- PbBi4Ta2O11Te [P2/c]: r2SCAN meta-GGA density 9.55 g/cm³, energy above competing phases 21 meV/atom, cohesive energy 5.14 eV/atom
- IrNiCu [I4mm]: MS0 volume 11.9 Å³/atom
- Sr<sub>2</sub>FeTaO<sub>6</sub> [P2<sub>1</sub>/c], 600 K: r2SCAN+U frequency below which heat is carried in 100 nm grains (50%) 119 cm-1, frequency below which heat is carried in 100 nm grains (90%) 384 cm-1
- Te<sub>3</sub>SeO<sub>8</sub> [P-1], holes: HSE06 with spin–orbit coupling Seebeck coefficient at 300 K (doping 1e+18 per cm³) 656 μV/K, Seebeck coefficient at 300 K (doping 1e+19 per cm³) 458 μV/K, Seebeck coefficient at 300 K (doping 1e+20 per cm³) 261 μV/K, Seebeck coefficient at 300 K (doping 1e+21 per cm³) 78 μV/K
- BaRhPuS3 [Cmcm]: r2SCAN meta-GGA field gradient Vzz (Ba) -4.24 ×10²¹ V/m², field gradient's asymmetry (Ba) 0.74, quadrupole coupling size (Ba) 24.2 MHz, highest NQR line (Ba) 13.2 MHz, field gradient Vzz (Rh) -9.26 ×10²¹ V/m², field gradient's asymmetry (Rh) 0.84
- MgB<sub>2</sub>SeS<sub>3</sub> [Cm], (100) plane strained biaxially by +0.75%: r2SCAN meta-GGA volume 18.5 Å³/atom
- NbVO<sub>4</sub> [P2<sub>1</sub>/c]: r2SCAN+U electrons per atom (filled shells, Nb 4d) 2.4, band centre from the valence band top (filled shells, Nb 4d) -5.60 eV, electrons per atom (filled shells, V 3d) 3.1, band centre from the valence band top (filled shells, V 3d) -2.22 eV, electrons per atom (filled shells, O 2p) 4.9, band centre from the valence band top (filled shells, O 2p) -4.18 eV
- K6VP4 [P63mc]: r2SCAN+rVV10 net moment 0.09 μB/atom
- Ba<sub>3</sub>TiSn<sub>2</sub>O<sub>9</sub> [P-3m1]: r2SCAN meta-GGA energy of formation -2.78 eV/atom
- Ni<sub>12</sub>PtSb<sub>3</sub> [P4/mmm]: r2SCAN with spin–orbit coupling orbital moments (spins along c, Pt) 0.115 μB, orbital moments (spins along a, Pt) 0.116 μB
- C<sub>16</sub>H<sub>24</sub>MnN<sub>6</sub>O<sub>10</sub>S<sub>4</sub> [P-1]: r2SCAN+rVV10 mean electron mass 17.00 m_e
- WMo<sub>2</sub>Se<sub>2</sub>S<sub>4</sub> [P3m1], electrons: r2SCAN with spin–orbit coupling (remark: The undoped crystal's own electrons and holes change the coefficient by 10 μV/K or more up to 10¹⁹ per cm³ at 900 K, and the second set's often at heavier doping and lower temperature too. Those values hang on the gap, and on giving electrons and holes the same relaxation time. r2SCAN usually makes a gap too narrow. HSE06 gives these bands a gap of 1.08 eV) Seebeck coefficient at 600 K (doping 1e+18 per cm³) -563 μV/K, Seebeck coefficient at 600 K (doping 1e+19 per cm³) -367 μV/K, Seebeck coefficient at 600 K (doping 1e+20 per cm³) -174 μV/K, Seebeck coefficient at 600 K (doping 1e+21 per cm³) -79 μV/K